HSE06 predicts that Cr3Pd (space group No. 223) has a density of states within about 0.2 eV of the Fermi level of 0.845 states/eV per atom.

r2SCAN predicts that YScInAl (space group No. 99) has a density of states within about 0.2 eV of the Fermi level of 0.464 states/eV per atom and a mean Fermi velocity of 3.818 10⁵ m/s.

HSE06 gives Cs2AgPbBr5Cl (space group No. 107) a density of states within about 0.2 eV of the Fermi level of 0.130 states/eV per atom.

LDA (VWN) gives Lu2Pt3Pd3 (space group No. 47) a density of states within about 0.2 eV of the Fermi level of 0.784 states/eV per atom.

rev-vdW-DF2 predicts that VSn2S3Te2Se (space group No. 8) (remark: doubtful) has a density of states within about 0.2 eV of the Fermi level of 0.434 states/eV per atom.

TPSS predicts that Zr2C (space group R-3m) has a density of states within about 0.2 eV of the Fermi level of 0.546 states/eV per atom and a mean Fermi velocity of 3.837 10⁵ m/s.

HSE03 gives Gd2Ni2Si5Ge (space group No. 38) a density of states within about 0.2 eV of the Fermi level of 0.237 states/eV per atom, a spin polarisation near the Fermi level of 8.22 % and a largest spin moment on one atom of 7.098 μB.

r2SCAN gives the (100) Fe8Ni surface (space group No. 139) (film thickness 8.4 Å) a density of states within about 0.2 eV of the Fermi level of 0.895 states/eV per atom, a spin polarisation near the Fermi level of -70.74 % and a largest spin moment on one atom of 3.239 μB.

r2SCAN+SOC predicts that Y2AuZn (space group No. 6) has a density of states within about 0.2 eV of the Fermi level of 0.664 states/eV per atom and a mean Fermi velocity of 3.169 10⁵ m/s.

r2SCAN predicts that AuAgSn4 (space group P2/m) has a density of states within about 0.2 eV of the Fermi level of 0.402 states/eV per atom.

r2SCAN predicts that Au2HgSnS3Te (space group No. 8) has a density of states within about 0.2 eV of the Fermi level of 0.060 states/eV per atom.

HSE06 gives Au2CuAs (space group No. 123) a density of states within about 0.2 eV of the Fermi level of 0.249 states/eV per atom.

HSE12s gives the (110) CrFeSb4 surface (space group No. 10) (film thickness 8.3 Å) a density of states within about 0.2 eV of the Fermi level of 0.149 states/eV per atom, a spin polarisation near the Fermi level of 92.89 % and a largest spin moment on one atom of 3.866 μB.

r2SCAN+rVV10 predicts that Co2Ag3 (space group No. 166) has a density of states within about 0.2 eV of the Fermi level of 0.517 states/eV per atom, a spin polarisation near the Fermi level of -51.66 % and a largest spin moment on one atom of 2.047 μB.

PBEsol gives the (110) BaSr2Zn surface (space group No. 99) (film thickness 5.7 Å) a density of states within about 0.2 eV of the Fermi level of 1.074 states/eV per atom.

r2SCAN predicts that tin (space group No. 223) (remark: doubtful: the k-mesh, or the interpolation on it, may be too coarse) has a density of states within about 0.2 eV of the Fermi level of 0.570 states/eV per atom.